Calculations on Cu2 Fe4 Ta1 Ti5 (space group I4/mmm, #139) with PBEsol+DMFT yield an electronic heat capacity coefficient γ of 28.37 mJ/(mol K²).
Calculations on amorphous Ti-Nb-Bi-Te-O (cation ratio Ti:Nb:Bi:Te = 40:11:8:41) with r2SCAN+rVV10 (remark: a learned potential made the glass) yield a vibrational entropy at 300 K of 2.53 k_B per atom and a zero-point energy of 67.5 meV/atom.
With PBEsol+DMFT, we obtain for Au1 Pd2 Ta1 (space group Fmmm, #69) an electronic heat capacity coefficient γ of 6.560 mJ/(mol K²).
With PBEsol+DMFT, we obtain for manganese tetraboride (MnB4) (space group Immm, #71) (biaxially strained by +1.5% in the (001) plane) an electronic heat capacity coefficient γ of 10.810 mJ/(mol K²).
Calculations on Cu2InGaO4 (space group P2/m) with r2SCAN meta-GGA yield a mean linear thermal expansion coefficient at 300 K of 5.144 10⁻⁶/K, a mean Grüneisen parameter at 300 K of 0.854, a heat capacity at constant pressure at 300 K of 158.08 J/(mol K) and an entropy at 298.15 K of 179.44 J/(mol K).
Calculations on a (0001) slab of Ir2 Mg6 Rh1 (thickness ≈ 8 Å, indices referred to the ordered cell) with PBEsol+DMFT yield an electronic heat capacity coefficient γ of 10.404 mJ/(mol K²).
With r2SCAN meta-GGA, we obtain for CaLaAlO4 (space group I4mm) a vibrational entropy (50 K) of 6.3 J/(mol K), a vibrational entropy (100 K) of 31.5 J/(mol K), a vibrational entropy (200 K) of 88.2 J/(mol K), a vibrational entropy (298 K) of 137.9 J/(mol K), a vibrational entropy (600 K) of 243.6 J/(mol K) and a vibrational entropy (1000 K) of 329.0 J/(mol K).
Calculations on La2PdAuGe2 (space group P-6m2) with r2SCAN meta-GGA yield an energy above hull of 7 meV/atom, a cohesive energy of 4.85 eV/atom, a states at Fermi level of 0.34 per eV per atom, an unenhanced Sommerfeld coefficient of 4.80 mJ/(mol K²), a density of 8.49 g/cm³ and a formation energy with spin-orbit coupling of -1.002 eV/atom.